Computed values

According to r2SCAN, a Zr3Ni gate electrode on a-HfO2 (remark: a learned potential made the glass; this method failed a lab check: effective work function on HfO₂) has an EWF of 3.497 eV.

According to r2SCAN, an Ir3Zr gate electrode on a-ZrO2 (remark: a learned potential made the glass; this method failed a lab check: effective work function on HfO₂) has an EWF of 4.372 eV.

According to r2SCAN, crystalline TaAlC2 on amorphous Al2O3 (remark: a learned potential made the glass; this method failed its lab check) has an EWF of 4.682 eV.